* SrRu2P2 (Fmmm): HSE12+SOC volume of the conventional unit cell 360.7 Å³, number of formula units Z 4
* Li2GeO3 (Cmc21): MACE-MPA-0 (machine-learned potential) conventional cell volume 267.1 Å³, number of formula units Z 4
* InB4N5 (Imm2): r2SCAN cell volume V 147.3 Å³, number of atoms in the cell 20, volume per atom 7.367 Å³
* Ga2Ni2ScLa (P-3m1): r2SCAN cell volume V (6 atoms) 110.2 Å³
* NbTaW2Si2 (Fmm2): r2SCAN unit-cell volume (24 atoms) 365.1 Å³
* LiCl2F8 (C2/c): r2SCAN+rVV10 unit-cell volume 573.3 Å³, number of formula units Z 4
* ScGa3O6 (R3): MACE-MPA-0+D3(BJ) (machine-learned potential) unit cell volume (hexagonal axes, Z = 3) 308.5 Å³
* ZrIn2Cl6 (P-3m1): r2SCAN conventional cell volume (9 atoms) 261.2 Å³